Task: estimate the r2SCAN result for trigonal Ag2InGaO4 (space group P-3m1, no. 164) (600 K).
Answer: 50% thermal conductivity accumulation frequency at 100 nm grain size 101 cm-1 and 90% thermal conductivity accumulation frequency at 100 nm grain size 245 cm-1

Task: estimate the r2SCAN result for TlCuZrS3 (space group Cmcm) (at 300 K).
Answer: 50% thermal conductivity accumulation frequency at 100 nm grain size 101 cm-1 and 90% thermal conductivity accumulation frequency at 100 nm grain size 198 cm-1

Task: estimate the r2SCAN+U result for tetragonal GaCrGeO6 (space group P42nm, no. 102) (600 K).
Answer: 50% thermal conductivity accumulation frequency at 100 nm grain size 121 cm-1 and 90% thermal conductivity accumulation frequency at 100 nm grain size 297 cm-1

Q: What does r2SCAN give for rhombohedral SrZr(BO3)2 (space group R-3, no. 148) (300 K)?
A: The 50% thermal conductivity accumulation frequency at 100 nm grain size is 77 cm-1 and the 90% thermal conductivity accumulation frequency at 100 nm grain size is 201 cm-1.

Task: estimate the r2SCAN result for tetragonal Y2VO4(PO4) (space group I-4m2, no. 119) (300 K).
Answer: 50% thermal conductivity accumulation frequency at 100 nm grain size 93 cm-1 and 90% thermal conductivity accumulation frequency at 100 nm grain size 204 cm-1

Task: estimate the r2SCAN+U result for triclinic MgMnV(PO4)2F2 (space group P-1, no. 2) (300 K).
Answer: 50% thermal conductivity accumulation frequency at 100 nm grain size 105 cm-1 and 90% thermal conductivity accumulation frequency at 100 nm grain size 287 cm-1

Task: estimate the r2SCAN result for hexagonal YAlCO (space group P63mc, no. 186) (300 K).
Answer: 50% thermal conductivity accumulation frequency at 100 nm grain size 135 cm-1 and 90% thermal conductivity accumulation frequency at 100 nm grain size 298 cm-1

Task: estimate the r2SCAN+U result for rhombohedral lithium iron(III) phosphate (300 K).
Answer: 50% thermal conductivity accumulation frequency at 100 nm grain size 69 cm-1 and 90% thermal conductivity accumulation frequency at 100 nm grain size 188 cm-1

Task: estimate the r2SCAN result for Ba2TaN3 (space group C2/c) (at 300 K).
Answer: 50% thermal conductivity accumulation frequency at 100 nm grain size 47 cm-1 and 90% thermal conductivity accumulation frequency at 100 nm grain size 351 cm-1

Q: What does r2SCAN give for tetragonal Ag2MnInS4 (space group I-4, no. 82) (300 K)?
A: The 50% thermal conductivity accumulation frequency at 100 nm grain size is 30 cm-1 and the 90% thermal conductivity accumulation frequency at 100 nm grain size is 75 cm-1.

Task: estimate the r2SCAN result for Ca2MnN3 (space group C2/c) (at 300 K).
Answer: 50% thermal conductivity accumulation frequency at 100 nm grain size 97 cm-1 and 90% thermal conductivity accumulation frequency at 100 nm grain size 346 cm-1

Task: estimate the r2SCAN+rVV10 result for triclinic InPSe2S2 (space group P1, no. 1) (600 K).
Answer: 50% thermal conductivity accumulation frequency at 100 nm grain size 36 cm-1 and 90% thermal conductivity accumulation frequency at 100 nm grain size 56 cm-1

Task: estimate the r2SCAN+rVV10 result for trigonal Cs2LiRuCl6 (space group P-3m1, no. 164) (300 K).
Answer: 50% thermal conductivity accumulation frequency at 100 nm grain size 37 cm-1 and 90% thermal conductivity accumulation frequency at 100 nm grain size 159 cm-1

Q: What does r2SCAN+U give for rhombohedral Ni2ScSbO6 (space group R3, no. 146) (300 K)?
A: The 50% thermal conductivity accumulation frequency at 100 nm grain size is 101 cm-1 and the 90% thermal conductivity accumulation frequency at 100 nm grain size is 221 cm-1.

Q: What does r2SCAN give for rhombohedral CaAl2O(BO3)2 (space group R-3c, no. 167) (600 K)?
A: The 50% thermal conductivity accumulation frequency at 100 nm grain size is 127 cm-1 and the 90% thermal conductivity accumulation frequency at 100 nm grain size is 375 cm-1.

Task: estimate the r2SCAN+U result for CoMnO3 (space group R-3) (at 600 K).
Answer: 50% thermal conductivity accumulation frequency at 100 nm grain size 112 cm-1 and 90% thermal conductivity accumulation frequency at 100 nm grain size 265 cm-1

Task: estimate the r2SCAN+rVV10 result for hexagonal BaAgP (space group P63/mmc, no. 194) (300 K).
Answer: 50% thermal conductivity accumulation frequency at 100 nm grain size 72 cm-1 and 90% thermal conductivity accumulation frequency at 100 nm grain size 121 cm-1

Q: What does r2SCAN give for monoclinic Na2Si2O5 (disodium disilicate) (space group P21/c, no. 14) (600 K)?
A: The 50% thermal conductivity accumulation frequency at 100 nm grain size is 82 cm-1 and the 90% thermal conductivity accumulation frequency at 100 nm grain size is 665 cm-1.

Task: estimate the r2SCAN result for orthorhombic Cu2ZnSiSe2S2 (space group Fmm2, no. 42) (600 K).
Answer: 50% thermal conductivity accumulation frequency at 100 nm grain size 47 cm-1 and 90% thermal conductivity accumulation frequency at 100 nm grain size 87 cm-1

Task: estimate the r2SCAN result for alpha-samarium sesquisulfide (600 K).
Answer: 50% thermal conductivity accumulation frequency at 100 nm grain size 58 cm-1 and 90% thermal conductivity accumulation frequency at 100 nm grain size 134 cm-1

Task: estimate the r2SCAN result for monoclinic Sr2GaTaO6 (strontium gallium tantalate) (space group C2/m, no. 12) (300 K).
Answer: 50% thermal conductivity accumulation frequency at 100 nm grain size 144 cm-1 and 90% thermal conductivity accumulation frequency at 100 nm grain size 354 cm-1